Simulation summary

tetragonal VNi$_2$Zn [P4/mmm, tetragonal] was studied in r2SCAN-L, where its cell volume V (Z = 1) equals 47.20 Å³. hexagonal Li$_4$BrF$_3$ [P$\bar{6}$2c, hexagonal] was studied in DFT-r2SCAN, where its cell volume V (Z = 2) equals 234.1 Å³ and its volume per atom equals 14.63 Å³.